Calculated properties

Compound  Symmetry  Theory  Result
CsCl-type cobalt monosilicide  Pm-3m  r2SCAN meta-GGA  total magnetic moment 0.93 μB/formula unit
lithium hexafluorostannate  Cmce  DFT (PBE)  M_tot per f.u. 0.00 μ_B
BaAc3Co3NiC8  P4_1  r2SCAN+rVV10  net magnetic moment 0.00 μB per formula unit
NaTi2I6  C2  r2SCAN+U+rVV10  magnetic moment 3.00 μB/formula unit
MnCo2Zn  Fm-3m  r2SCAN meta-GGA  net moment per formula unit 0.00 μB
Sr6Cr9O2S22  R-3  r2SCAN meta-GGA  total magnetic moment 20.00 μB per formula unit
Ti2Co3Ga  P-3m1  DFT (PBEsol)  net moment per formula unit 1.95 μB
Li4Mn2As3  Imm2  r2SCAN meta-GGA  total magnetic moment 9.0 μB/formula unit
FeGa2O4  Imma  r2SCAN meta-GGA  magnetic moment per formula unit 0.00 μB
Cs3InV2Cl9  C2/m  r2SCAN+U+rVV10  total spin moment 0.00 μB/formula unit
HfInBiSe  Cmm2  r2SCAN+rVV10  total magnetization 0.00 μB per formula unit
Hf2Zn  I4/mmm  r2SCAN+rVV10  magnetic moment per formula unit 0.00 μB